Computed values

Crystal & Space group & Functional & Result \\
\hline
CuSi$_4$P$_3$ & R3m & HSE06 & unit cell volume (hexagonal axes) 440.6 Å³; number of formula units Z 3 \\
YIn3N4 & Pmmm & PBEsol & unit cell volume (8 atoms) 104.4 Å³; volume per atom 13.05 Å³ \\
Ti$_{12}$Ga$_8$N$_3$ & R32 & r²SCAN & unit cell volume (hexagonal axes, Z = 3) 961.2 Å³ \\
Ag2CdSiSe4 & I-42m & PET-OMAD-S (machine-learned potential) & unit cell volume (Z = 2) 399.3 Å³; volume per atom 24.95 Å³ \\
Eu4Ag3InAs4 & P-6m2 & LDA & unit cell volume (12 atoms) 265.3 Å³ \\
CdHgTe2 & P-4m2 & r²SCAN & unit cell volume 141.5 Å³; number of formula units Z 1 \\
Ga$_5$AlP$_4$As$_2$ & P3m1 & PBEsol & unit cell volume 254.7 Å³; number of atoms in the cell 12 \\
tribarium tungstate & Cc & r²SCAN & unit cell volume (120 atoms) 1973 Å³ \\
titanium trialuminide & Imm2 & EAM (force field) & unit cell volume (8 atoms) 139.1 Å³ \\
BaLi$_2$SnSe$_4$ & I$\bar{4}$2m & PET-OMat-S (machine-learned potential) & unit cell volume 446.8 Å³; number of atoms in the cell 16 \\
Ca$_2$LaSe$_3$ & P$\bar{3}$m1 & r2SCAN+rVV10 & unit cell volume 158.9 Å³; number of atoms in the cell 6 \\
Sr7Ga2Te8 & R-3m & r²SCAN & unit cell volume (hexagonal axes) 1860 Å³; number of formula units Z 3; volume per atom 36.47 Å³ \\
PbMoF$_6$ & P312 & HSE06 & unit cell volume (8 atoms) 141.2 Å³ \\
LaYNb2O8 & I-4 & r²SCAN & unit cell volume (Z = 2) 318.0 Å³ \\
Cu2AuInTiSe4 & P-42m & HSE06 & unit cell volume (9 atoms) 230.4 Å³ \\
RhPt5 & C2/m & r²SCAN & unit cell volume 180.4 Å³; number of formula units Z 2 \\
epsilon-tricopper antimonide & - & PBE & unit cell volume 121.3 Å³; number of atoms in the cell 8 \\
rock-salt magnesium sulfide & Fm$\bar{3}$m & PBEsol & unit cell volume (8 atoms) 138.9 Å³; volume per atom 17.36 Å³ \\
Mg$_2$ZnCdTe$_4$ & Pm & PBEsol & unit cell volume 257.2 Å³; number of atoms in the cell 8; volume per atom 32.15 Å³ \\
tantalum diselenide & P6$_3$/mmc & SCAN+rVV10 & unit cell volume (6 atoms) 144.5 Å³ \\
HgZnSe$_2$ & P3m1 & PBEsol & unit cell volume 102.3 Å³; number of atoms in the cell 4 \\
bcc lead & - & MEAM (force field) & unit cell volume (2 atoms) 55.40 Å³ \\
NaTlF4 & I41/amd & r²SCAN & unit cell volume (24 atoms) 308.9 Å³ \\
Cs2S3 & Cmc21 & r²SCAN & unit cell volume (20 atoms) 702.8 Å³; volume per atom 35.14 Å³ \\
Al4SbP3 & P-43m & r²SCAN & unit cell volume 180.4 Å³; number of atoms in the cell 8 \\
In$_3$NAs$_2$ & P3m1 & PBEsol & unit cell volume (6 atoms) 141.8 Å³ \\
AuS2 & Pa-3 & r²SCAN & unit cell volume 235.6 Å³; number of formula units Z 4 \\
Sn$_4$Te$_2$S$_3$Se$_3$ & P3m1 & LDA & unit cell volume 301.0 Å³; number of formula units Z 1; volume per atom 25.09 Å³ \\
rock-salt LaTe & Fm-3m & MACE-MPA-0 (machine-learned potential) & unit cell volume 272.7 Å³; number of formula units Z 4 \\
MgCdSn$_2$P$_4$ & P222$_1$ & r²SCAN & unit cell volume 404.2 Å³; number of formula units Z 2 \\
Na3Pa2ZrSe6 & C2/m & r²SCAN & unit cell volume (24 atoms) 600.0 Å³ \\
ScPtP & F-43m & TM & unit cell volume (12 atoms) 214.0 Å³ \\